Computed values

optB88-vdW run on IrIn2 in Fddd finished: volume of the conventional unit cell = 994.0 Å³, number of atoms in the cell = 48
r2SCAN+rVV10 run on Cd3GaSb3 in Pna2_1 finished: volume of the conventional unit cell = 832.7 Å³, number of atoms in the cell = 28
PBE run on YAgF4 in R-3m finished: volume of the unit cell (hexagonal axes, Z = 3) = 274.5 Å³, volume per atom = 15.25 Å³
r2SCAN+rVV10 run on MoSeTe in P6_3mc finished: volume of the unit cell (Z = 2) = 136.0 Å³
r2SCAN+rVV10 run on MgTh2N3I in P-3m1 finished: unit cell volume (14 atoms) = 274.5 Å³, volume per atom = 19.61 Å³
PBEsol run on TaGeC2 in R3m finished: unit-cell volume (hexagonal axes, Z = 3) = 156.9 Å³
PBEsol run on Mn2GaAlSn2 in P4mm finished: unit cell volume = 101.3 Å³, number of atoms in the cell = 6
PET-OMAD-S (machine-learned potential) run on LuOs2Si2 in I4/mmm finished: volume of the conventional unit cell = 160.8 Å³, number of atoms in the cell = 10